| compound | symmetry | theory | ρ [g/cm³] | energy of cohesion [eV per atom] | total density of states (TDOS) at E_F [per eV per atom] |
|---|---|---|---|---|---|
| orthorhombic InScN | #59 | DFT-r2SCAN | 5.80 | 5.17 | 0.17 |